| Crystal | Space group | System | Theory | Remark | Result |
|---|---|---|---|---|---|
| RbLiS | P4/nmm | at T = 300 K | r2SCAN meta-GGA | - | median mean free path of heat-carrying phonons 41 nm; thermal-conductivity-weighted median phonon group velocity 2.2 km s⁻¹; κ-weighted median phonon relaxation time 16 ps |
| PrAgOSe | P4/nmm | - | r2SCAN meta-GGA | - | conduction-band effective mass 0.30 m_0 |
| YPo | Fm$\bar{3}$m | - | r²SCAN+rVV10 | metallic, and in good metals electrons carry most of the heat | K/G 3.67; v$_l$ 3.21 km s⁻¹; shear sound velocity 1.44 km s⁻¹; average speed of sound 1.62 km s⁻¹; Debye characteristic temperature 153 K; minimum phonon thermal conductivity 0.34 W m⁻¹ K⁻¹ |
| K2BaCeSe4 | P2/m | - | r²SCAN+rVV10 shifted to the HSE06 gap | - | theoretical absorption edge offset above E$_g$ 0.42 eV; direct absorption onset at α = 10 μm⁻¹ 2.38 eV; direct-transition absorption coefficient α(589 nm) 3.6 per μm; ideal PCE at 0.5 μm absorber thickness (direct transitions only) 17.4 % |
| Na$_3$ScNp$_2$Se$_6$ | C2/m | - | r²SCAN+rVV10 shifted to the HSE06 gap | - | index of refraction at 589 nm for light polarized perpendicular to the ab-plane 2.48; index of refraction along a at a wavelength of 589 nm 3.29; RI at 589 nm (along b) 3.34 |
| Sr$_6$ZnNb$_2$O$_{12}$ | C2/m | - | r2SCAN meta-GGA | - | band gap pressure coefficient -16.8 meV/GPa; theoretical ∂E$_g$/∂(ln V) 2.07 eV; bulk modulus under hydrostatic loading 123 GPa |
| ScMn$_3$Rh$_4$ | Im$\bar{3}$m | - | r2SCAN meta-GGA | - | cell volume per atom 14.5 Å³/atom |
| Ca$_2$Pt | P$\bar{6}$2m | - | r2SCAN meta-GGA | - | shortest Ca–Pt distance 2.94 Å |